- LaAu2Si2 (space group I4/mmm): PET-OMat-S (machine-learned potential) unit cell volume 204.4 Å³, number of formula units Z 2
- AgMoO₈TeV (space group P1̄, #2): r²SCAN unit cell volume 375.1 Å³, number of atoms in the cell 24, volume per atom 15.63 Å³
- Ag₂GeS₄Sr (space group I222, #23): r²SCAN+rVV10 cell volume V 354.1 Å³, number of formula units Z 2, volume per atom 22.13 Å³
- CdCl2 (space group P-31m): r²SCAN+D4 cell volume V 218.0 Å³, number of formula units Z 3, volume per atom 24.22 Å³
- D019 SnTi₃: vdW-DF3-opt1 conventional cell volume (Z = 2) 139.2 Å³, volume per atom 17.40 Å³
- Be₃Ge₃Mn₂ (space group P6₃/mcm, #193): r²SCAN cell volume 213.4 Å³, number of atoms in the cell 16
- MnP-type PtGe (space group Pnma): GGA-PBEsol unit-cell volume (Z = 4) 129.4 Å³
- O₂PdZn (space group P4₂/mmc, #131): r²SCAN cell volume (Z = 2) 98.08 Å³
- C14 TiCr2 (space group P63/mmc): rev-vdW-DF2 volume of the unit cell 158.3 Å³, number of atoms in the cell 12
- Fe2Al3 (space group I4/mmm): rMS-RPBEl unit cell volume (Z = 2) 123.6 Å³
- CoCu₆Sb₂Sn₆ (space group P3̄m1, #164): r²SCAN unit cell volume 287.7 Å³, number of atoms in the cell 15
- AgTe3 (space group I4/mmm): r²SCAN volume of the conventional unit cell 230.9 Å³, number of atoms in the cell 8, volume per atom 28.86 Å³
- MnMo₂O₈Rb (space group C2/m, #12): r²SCAN+U unit cell volume (Z = 2) 422.2 Å³
- Fe₃O₅Sr₂ (space group Cmmm, #65): GGA-PBEsol unit cell volume (20 atoms) 257.1 Å³
- AlLaMg₂ (space group Cmcm, #63): r²SCAN volume of the conventional unit cell 406.2 Å³, number of atoms in the cell 16, volume per atom 25.39 Å³
- CdOSZn (space group P4/nmm, #129): HSE unit cell volume 135.9 Å³, number of formula units Z 2, volume per atom 16.98 Å³
- BKSe₃ (space group Cc, #9): r²SCAN+rVV10 unit cell volume 498.6 Å³, number of formula units Z 4
- Cu₂Sc (space group I4/mmm, #139): GGA-PBEsol cell volume (Z = 2) 87.45 Å³
- C₂HfSi (space group P6₃mc, #186): LDA unit cell volume (Z = 2) 101.7 Å³
- CGe₄Si₃ (space group P3m1, #156): GGA-PBEsol unit cell volume 151.5 Å³, number of atoms in the cell 8, volume per atom 18.93 Å³
- CrLaMoO₆ (space group C2/m, #12): r²SCAN+U unit cell volume (36 atoms) 459.4 Å³
- orthorhombic caustic soda: r²SCAN+rVV10 volume of the unit cell 122.5 Å³, number of atoms in the cell 12
- CuFe₇ (space group Fm3̄m, #225): SevenNet-l3i5 (machine-learned potential) volume of the unit cell 382.0 Å³, number of atoms in the cell 32, volume per atom 11.94 Å³
- BaBi₂Mg₂ (space group P3̄m1, #164): PBE+D3(BJ) conventional cell volume 166.8 Å³, number of atoms in the cell 5, volume per atom 33.35 Å³
- V₂W₃ (space group P1̄, #2): r²SCAN unit cell volume (Z = 2) 148.2 Å³, volume per atom 14.82 Å³
- Mn₄PbSeTe₄ (space group R3m, #160): MACE-MPA-0 (machine-learned potential) unit cell volume (hexagonal axes, 30 atoms) 1011 Å³, volume per atom 33.71 Å³
- Al₂N₅Sc₃ (space group C2/m, #12): PET-OMAD-S (machine-learned potential) cell volume 201.5 Å³, number of formula units Z 2, volume per atom 10.08 Å³
- Gd3N2Br3 (space group P21/m): r²SCAN+rVV10 cell volume 379.0 Å³, number of formula units Z 2
- rhombohedral GeSe (space group R3m): GGA-PBE unit cell volume (hexagonal axes) 142.0 Å³, number of atoms in the cell 6, volume per atom 23.66 Å³
- CoLaSi (space group I4₁md, #109): HSE unit cell volume (12 atoms) 238.5 Å³
- LaPdZn2Al (space group Imm2): PET-OMat-S (machine-learned potential) unit cell volume (10 atoms) 200.6 Å³, volume per atom 20.06 Å³
- fcc elemental tin: LDA (remark: doubtful: the k-mesh, or the interpolation on it, may be too coarse) volume of the unit cell (4 atoms) 104.2 Å³